Computed values

With r2SCAN, we obtain for Bi2LaLi3 in P-3m1, #164 (at 600 kelvin) an ω at 50% κph accumulation of 39 cm⁻¹ and an ω at 90% κph accumulation of 72 cm⁻¹.
Calculations on GeVO4 in Cmmm (at 600 K) with r2SCAN+U yield an ω at 50% κph accumulation of 138 cm⁻¹ and an ω at 90% κph accumulation of 353 cm⁻¹.
With r2SCAN, we obtain for GaSbO4 in I4_1md, #109 (at 600 kelvin) an ω at 50% κph accumulation of 97 cm⁻¹ and an ω at 90% κph accumulation of 230 cm⁻¹.
With r2SCAN, we obtain for GaF3 in Cmcm, #63 (at 300 kelvin) an ω at 50% κph accumulation of 66 cm⁻¹ and an ω at 90% κph accumulation of 278 cm⁻¹.
Calculations on U2NiO6 in P321, #150 (at 300 kelvin) with r2SCAN+U yield an ω at 50% κph accumulation of 45 cm⁻¹ and an ω at 90% κph accumulation of 113 cm⁻¹.
Calculations on Yb3NdS6 in P2_1/m, #11 (at 600 kelvin) with r2SCAN+rVV10 yield an ω at 50% κph accumulation of 42 cm⁻¹ and an ω at 90% κph accumulation of 96 cm⁻¹.
Calculations on SrSnGeO5 in C2/c (at 600 K) with r2SCAN yield an ω at 50% κph accumulation of 65 cm⁻¹ and an ω at 90% κph accumulation of 272 cm⁻¹.
Calculations on InGa3Se4 in P63mc (at 600 K) with r2SCAN+rVV10 yield an ω at 50% κph accumulation of 52 cm⁻¹ and an ω at 90% κph accumulation of 94 cm⁻¹.